DFT results

Q: What does r²SCAN give for ZnIn2Ga6 (P2/m)?
A: The elastic constant C44 is 17.4 GPa, the elastic constant C55 is 13.3 GPa, the elastic constant C66 is 5.2 GPa, the elastic constant C15 is 3.5 GPa, the elastic constant C25 is -1.7 GPa and the elastic constant C35 is 3.4 GPa.

Task: estimate the r²SCAN result for TaMo7 (P4/mmm).
Answer: elastic constant C11 420 GPa, elastic constant C12 218 GPa, elastic constant C13 157 GPa, elastic constant C33 477 GPa, elastic constant C44 101 GPa and elastic constant C66 160 GPa

Task: estimate the r²SCAN result for MgPdAl (Imma).
Answer: elastic constant C44 64.1 GPa, elastic constant C55 68.3 GPa and elastic constant C66 44.5 GPa

Task: estimate the r2SCAN+U result for elpasolite Rb2KCrF6.
Answer: elastic constant C11 97.3 GPa, elastic constant C12 15.9 GPa and elastic constant C44 10.9 GPa

Q: What does r²SCAN give for Mg2TaIr3 (Cmmm)?
A: The elastic constant C11 is 363 GPa, the elastic constant C12 is 100 GPa, the elastic constant C13 is 131 GPa, the elastic constant C22 is 354 GPa, the elastic constant C23 is 136 GPa and the elastic constant C33 is 282 GPa.

Task: estimate the r²SCAN result for Cu5Zn2Si (I4/mmm).
Answer: elastic constant C11 207 GPa, elastic constant C12 85.6 GPa, elastic constant C13 146 GPa, elastic constant C33 161 GPa, elastic constant C44 95.9 GPa and elastic constant C66 61.4 GPa

Q: What does r²SCAN give for Ho2Cu(SO4)2(TeO3)2 (P-1)?
A: The elastic constant C24 is -0.8 GPa, the elastic constant C25 is -5.8 GPa, the elastic constant C26 is -2.3 GPa, the elastic constant C34 is -0.4 GPa, the elastic constant C35 is -3.3 GPa and the elastic constant C36 is 12.4 GPa.

Task: estimate the r²SCAN result for Mg2CoSn (P63/mmc).
Answer: elastic constant C11 148 GPa, elastic constant C12 69.8 GPa, elastic constant C13 30.0 GPa, elastic constant C33 110 GPa and elastic constant C44 49.4 GPa

Task: estimate the r²SCAN result for MgZn2O3 (Cc).
Answer: elastic constant C46 -24.7 GPa

Q: What does r²SCAN give for SnGeSiO6 (P312)?
A: The elastic constant C11 is 474 GPa, the elastic constant C12 is 172 GPa, the elastic constant C13 is 147 GPa, the elastic constant C33 is 369 GPa, the elastic constant C44 is 148 GPa and the elastic constant C15 is -23.9 GPa.

Q: What does r²SCAN give for sodium metaborate (NaBO2) (R-3c)?
A: The elastic constant C11 is 116 GPa, the elastic constant C12 is 50.6 GPa, the elastic constant C13 is 33.6 GPa, the elastic constant C33 is 56.2 GPa, the elastic constant C44 is 16.0 GPa and the elastic constant C14 is -1.8 GPa.

Task: estimate the r2SCAN+rVV10 result for Ba5SrSb4 (C2/m).
Answer: elastic constant C11 37.3 GPa, elastic constant C12 25.5 GPa, elastic constant C13 9.4 GPa, elastic constant C22 50.4 GPa, elastic constant C23 18.5 GPa and elastic constant C33 60.1 GPa

Q: What does r²SCAN give for SiC (P3m1)?
A: The elastic constant C11 is 530 GPa, the elastic constant C12 is 103 GPa, the elastic constant C13 is 51.3 GPa, the elastic constant C33 is 575 GPa, the elastic constant C44 is 173 GPa and the elastic constant C14 is -33.5 GPa.

Q: What does r²SCAN give for Hf4ZnC2Bi (P-6m2)?
A: The elastic constant C11 is 259 GPa, the elastic constant C12 is 86.6 GPa, the elastic constant C13 is 73.8 GPa, the elastic constant C33 is 210 GPa and the elastic constant C44 is 63.0 GPa.

Q: What does r²SCAN give for RbNbTeO6 (Imma)?
A: The elastic constant C44 is 101 GPa, the elastic constant C55 is 101 GPa and the elastic constant C66 is 78.0 GPa.

Q: What does r2SCAN+U give for Fe(VO)2(PO4)2 (P21/c)?
A: The elastic constant C44 is 66.8 GPa, the elastic constant C55 is 50.4 GPa, the elastic constant C66 is 55.5 GPa, the elastic constant C15 is 14.7 GPa, the elastic constant C25 is 1.2 GPa and the elastic constant C35 is -2.2 GPa.

Task: estimate the r²SCAN result for GaSi23 (Pm-3n).
Answer: elastic constant C11 144 GPa, elastic constant C12 52.2 GPa and elastic constant C44 53.7 GPa

Task: estimate the r2SCAN+U result for Ca2LaMoO6 (P21/c).
Answer: elastic constant C44 50.2 GPa, elastic constant C55 52.5 GPa, elastic constant C66 64.3 GPa, elastic constant C15 0.4 GPa, elastic constant C25 -20.4 GPa and elastic constant C35 11.1 GPa

Q: What does r²SCAN give for GdTiO3Cl (C2/m)?
A: The elastic constant C11 is 184 GPa, the elastic constant C12 is 80.3 GPa, the elastic constant C13 is 68.0 GPa, the elastic constant C22 is 203 GPa, the elastic constant C23 is 55.9 GPa and the elastic constant C33 is 124 GPa.

Q: What does r2SCAN+U give for FeGeIrO6 (P-31c)?
A: The elastic constant C11 is 372 GPa, the elastic constant C12 is 184 GPa, the elastic constant C13 is 131 GPa, the elastic constant C33 is 240 GPa, the elastic constant C44 is 98.1 GPa and the elastic constant C15 is -2.1 GPa.

Task: estimate the r²SCAN result for magnesium metaniobate (MgNb2O6) (P21/c).
Answer: elastic constant C11 296 GPa, elastic constant C12 60.6 GPa, elastic constant C13 66.6 GPa, elastic constant C22 142 GPa, elastic constant C23 82.5 GPa and elastic constant C33 227 GPa

Q: What does r2SCAN+rVV10 give for anti-Th3P4-type Tb4Bi3?
A: The elastic constant C11 is 124 GPa, the elastic constant C12 is 34.8 GPa and the elastic constant C44 is 26.3 GPa.

Q: What does r2SCAN+rVV10 give for PrAl3Br12 (P3121)?
A: The elastic constant C11 is 14.7 GPa, the elastic constant C12 is 6.1 GPa, the elastic constant C13 is 6.3 GPa, the elastic constant C33 is 21.1 GPa, the elastic constant C44 is 5.1 GPa and the elastic constant C14 is 1.0 GPa.

Q: What does r2SCAN+rVV10 give for Ba2HfTe4 (P21/m)?
A: The elastic constant C44 is 11.5 GPa, the elastic constant C55 is 19.1 GPa, the elastic constant C66 is 2.8 GPa, the elastic constant C15 is -10.5 GPa, the elastic constant C25 is -0.3 GPa and the elastic constant C35 is 7.8 GPa.

Q: What does r2SCAN+rVV10 give for Cd2Zn2Te3Se (C2)?
A: The elastic constant C46 is -0.1 GPa.

Task: estimate the r2SCAN+rVV10 result for C7H6AgN5 (P21/c).
Answer: elastic constant C11 54.1 GPa, elastic constant C12 10.9 GPa, elastic constant C13 19.2 GPa, elastic constant C22 22.2 GPa, elastic constant C23 11.1 GPa and elastic constant C33 102 GPa

Task: estimate the r2SCAN+U result for ferric niobate (FeNbO4) (C2/m).
Answer: elastic constant C46 -1.8 GPa

Task: estimate the r2SCAN+rVV10 result for PtCr2Te6 (P-31m).
Answer: elastic constant C11 75.7 GPa, elastic constant C12 37.1 GPa, elastic constant C13 30.1 GPa, elastic constant C33 36.2 GPa, elastic constant C44 12.7 GPa and elastic constant C15 8.2 GPa

Q: What does r2SCAN+rVV10 give for ZnGaAlTeSe3 (P1)?
A: The elastic constant C44 is 37.3 GPa, the elastic constant C55 is 37.3 GPa, the elastic constant C66 is 35.8 GPa, the elastic constant C14 is 0.7 GPa, the elastic constant C15 is -4.0 GPa and the elastic constant C16 is 3.7 GPa.

Task: estimate the r²SCAN result for Er2Pt (Pnma).
Answer: elastic constant C11 109 GPa, elastic constant C12 57.6 GPa, elastic constant C13 59.4 GPa, elastic constant C22 127 GPa, elastic constant C23 65.5 GPa and elastic constant C33 126 GPa

Task: estimate the r2SCAN+rVV10 result for Y2InAs (Cmcm).
Answer: elastic constant C44 34.9 GPa, elastic constant C55 73.6 GPa and elastic constant C66 36.7 GPa

Q: What does r²SCAN give for Ge3Si13 (P1)?
A: The elastic constant C45 is -7.1 GPa, the elastic constant C46 is 9.0 GPa and the elastic constant C56 is -2.8 GPa.